First-principles data

## Al1 S4 W1 (Cmmm, No. 65)
GGA-PBEsol results
ΔHf: -0.6 eV/atom

## Fe1 Pt1 V1 (Cmcm, No. 63)
r2SCAN meta-GGA results
ΔHf: -0.4 eV/atom

## Fe1 Hf4 N2 (Cmcm, No. 63)
r2SCAN meta-GGA results
ΔHf: -1.2 eV/atom

## Fe3 O5 Sr2 (Cmmm, No. 65), spins ferromagnetic
SOGGA11 results
remark: doubtful: it includes the strain energy of another functional's geometry
ΔHf: -1.3 eV/atom

## Cd8S5SeTe2 (P2/m)
r2SCAN meta-GGA results
ΔHf: -0.6 eV/atom

## In2 La3 Mg3 Pd1 (P-62m, No. 189)
r2SCAN meta-GGA results
ΔHf: -0.6 eV/atom

## Pd4 Pt3 Sn1 (C2/m, No. 12)
r2SCAN meta-GGA results
ΔHf: -0.2 eV/atom

## ordered W0.75Mo0.25 (P4/nmm, No. 129)
r2SCAN meta-GGA results
ΔHf: 0.0 eV/atom

## O8 Pd1 Sr1 V2 (P-3, No. 147)
GGA-PBEsol results
ΔHf: -2.1 eV/atom

## As1 Ge3 Mo1 V1 (Cm, No. 8)
HSE06 hybrid DFT results
remark: doubtful: it includes the strain energy of another functional's geometry
ΔHf: -0.2 eV/atom

## Hg2Cr2TaS6 (C2/m)
r2SCAN+rVV10 results
ΔHf: -0.8 eV/atom

## B1 Pt2 (Fddd, No. 70)
r2SCAN meta-GGA results
ΔHf: -0.3 eV/atom

## O5 Pu2 S2 Ti2 (I4/mmm, No. 139)
r2SCAN meta-GGA results
ΔHf: -3.1 eV/atom

## NaCaBrCl2 (P21/m)
r2SCAN+rVV10 results
ΔHf: -2.3 eV/atom

## Nb1 Pt1 Sn2 Te8 (P2/m, No. 10)
DFT-LDA results
remark: doubtful: it relaxed to a cell whose proportions differ from the given one's by over 8%
ΔHf: -0.2 eV/atom

## Au1 S4 Ta2 (Imm2, No. 44)
r2SCAN meta-GGA results
ΔHf: -1.0 eV/atom

## Ag1 Au8 Zn6 (R-3, No. 148)
r2SCAN+SOC results
remark: doubtful: it includes the strain energy of another functional's geometry
ΔHf: -0.2 eV/atom

## Pt2AuCu5 (I4/mmm)
HSE06 hybrid DFT results
ΔHf: -0.2 eV/atom

## matlockite-type SrClF (P4/nmm)
BLYP results
ΔHf: -3.4 eV/atom

## Al1 La2 Pd1 (P4/mmm, No. 123)
GGA-PBEsol results
ΔHf: -0.5 eV/atom

## scandium aluminate (ScAlO3) (R-3, No. 148)
TM results
ΔHf: -3.3 eV/atom

## As2 Au1 Ba2 Pt1 (P-6m2, No. 187)
r2SCAN+rVV10 results
ΔHf: -1.1 eV/atom

## Au1 Cu2 In3 Ni3 Pd3 (P-1, No. 2)
SevenNet-0 (machine-learned potential) results
remark: doubtful: it relaxed to a cell whose proportions differ from the given one's by over 8%
ΔHf: -0.2 eV/atom

## Ag1 Cl6 Cs2 Mo1 (R-3m, No. 166)
r2SCAN+U+rVV10 results
ΔHf: -1.6 eV/atom

## B1 Eu1 Pd3 (Pm-3m, No. 221)
HSE06 hybrid DFT results
ΔHf: -0.6 eV/atom

## Al1 Zr1 (Pbcm, No. 57)
r2SCAN meta-GGA results
ΔHf: -0.5 eV/atom
measured: Al1 Zr1 (Cmcm): formation enthalpy -85 kJ/mol

## AuGeTe (P1)
r2SCAN+rVV10 results
ΔHf: 0.1 eV/atom

## ordered La3In0.5Al0.5 (P4/mmm, No. 123)
r2SCAN meta-GGA results
ΔHf: -0.3 eV/atom

## Ca2 Ge2 Ni3 (Pmma, No. 51)
r2SCAN meta-GGA results
ΔHf: -0.5 eV/atom

## H1 Li1 O7 P2 V1 (P-1, No. 2)
r2SCAN+U results
ΔHf: -2.3 eV/atom

## In1 La2 Pd3 Zn4 (P-4m2, No. 115)
r2SCAN meta-GGA results
ΔHf: -0.6 eV/atom

## C4 Hf8 N3 (C2/m, No. 12)
r2SCAN meta-GGA results
ΔHf: -1.4 eV/atom